DFT results

We ran r2SCAN on Ba4Ir3Si20 [Pm-3n] and found that its unit cell volume is 1116 Å³ and its number of atoms in the cell is 54.

We ran PBEsol on GaCo3Mn3Si [P4mm, no. 99] and found that its unit cell volume (8 atoms) is 88.95 Å³.

When ZrMnCl6 [R-3, no. 148] is calculated with r2SCAN+U+rVV10, the unit cell volume (hexagonal axes, 24 atoms) is 574.1 Å³.

When EuAlB3O7 [Cmme] is calculated with r2SCAN, the unit cell volume (48 atoms) is 423.4 Å³ and the volume per atom is 8.820 Å³.